{"formula": "SrGeOSe2", "sg": "P212121", "case": "Sr migration by the vacancy mechanism, charge: 2, path: the easiest", "xc": "HSE06 on a learned potential's paths", "migration barrier [eV]": 0.84}
{"formula": "zinc-blende ZnS", "case": "Ti hopping between interstitial positions, 1+ charge state, unpaired electrons: 3", "xc": "r²SCAN", "remark": "If the spin changes on the way, to 1 unpaired electrons, the barrier in r2SCAN could be as low as 1.22 eV; If the spin changes on the way, to 1 unpaired electrons, the barrier in HSE06 could be as low as 1.34 eV; this method missed its lab check", "migration barrier (in all three dimensions) [eV]": 1.48}
{"formula": "Y2O3", "case": "F migration by the interstitial mechanism, bixbyite, charge -1", "xc": "RPA+ on r2SCAN's orbitals", "remark": "this method missed its lab check", "migration barrier (in all three dimensions) [eV]": 1.97}
{"formula": "GaAs", "case": "Mn hopping between interstitial positions, 1+ charge state, unpaired electrons: 4", "xc": "HSE", "migration barrier (in all three dimensions) [eV]": 0.33}
{"formula": "GaP", "case": "Hf hopping between interstitial positions, 4+ charge state", "xc": "r²SCAN", "migration barrier (in all three dimensions) [eV]": 2.31}
{"formula": "Ti8CN7", "sg": "Fm-3m", "case": "migration of the N vacancy, path: the easiest", "xc": "r2SCAN on a learned potential's paths", "migration barrier [eV]": 4.27}
{"formula": "polar orthorhombic HfO2", "case": "vacancy-mediated N diffusion on the O sublattice, 1+ charge state", "xc": "r²SCAN", "migration barrier (along [0 0 1]) [eV]": 1.24, "top of the highest hop in which the guest moves [eV]": 1.24, "upper bound on the migration barrier (within the (0 1 0) plane) [eV]": 1.54, "upper bound on the migration barrier (in all three dimensions) [eV]": 1.74}
{"formula": "Si", "case": "Mg hopping between interstitial positions, 2+ charge state", "xc": "CCSD(T) embedded in RPA+", "migration barrier (in all three dimensions) [eV]": 1.10}
{"formula": "CsErS2", "sg": "P63/mmc", "case": "S migration by the vacancy mechanism, charge: -2, path: the easiest", "xc": "r2SCAN+rVV10 on a learned potential's paths", "migration barrier [eV]": 1.35}
{"formula": "diamond-cubic C", "case": "Ru hopping between interstitial positions, neutral charge state, unpaired electrons: 2", "xc": "HSE", "remark": "If the spin changes on the way, to 0 unpaired electrons, the barrier in r2SCAN could be as low as 4.01 eV; If the spin changes on the way, to 0 unpaired electrons, the barrier in HSE06 could be as low as 3.85 eV", "migration barrier (in all three dimensions) [eV]": 4.27}
{"formula": "WS2", "case": "Li migration by the interstitial mechanism, bulk 2H, charge +1", "xc": "r²SCAN", "remark": "this method missed its lab check", "migration barrier (within the (0 0 1) plane) [eV]": 0.54}
{"formula": "fluorite-type CaF2", "case": "vacancy-mediated Cd diffusion on the Ca sublattice, 2- charge state", "xc": "HSE", "migration barrier (in all three dimensions) [eV]": 2.05, "top of the highest hop in which the guest moves [eV]": 1.77}
{"formula": "GaN", "case": "F migration by the vacancy mechanism, wurtzite, on N's site, paired with a vacancy of N, charge +3", "xc": "RPA+ on r2SCAN's orbitals", "remark": "The guest and the vacancy have formal charges of one sign, so they may repel, and be kept together only by the definition; this method missed its lab check", "migration barrier (within the (0 0 1) plane) [eV]": 3.44}
{"formula": "SiC", "case": "W migration by the interstitial mechanism, 4H, charge 0", "xc": "RPA+ on r2SCAN's orbitals", "remark": "this method missed its lab check", "migration barrier (within the (0 0 1) plane) [eV]": 3.19}
{"formula": "ordered zinc-blende SiGe", "case": "Br hopping between interstitial positions, 1+ charge state", "xc": "r²SCAN", "remark": "At the highest saddle the closed shell isn't the lowest electronic state; not checked against measurements", "migration barrier (in all three dimensions) [eV]": 1.81}
{"formula": "ZrN", "sg": "Fm-3m", "case": "Cu migration by the vacancy mechanism, rock-salt, on Zr's site, paired with a vacancy of Zr", "xc": "r²SCAN", "migration barrier (in all three dimensions) [eV]": 3.10, "top of the highest hop in which the guest moves [eV]": 3.10}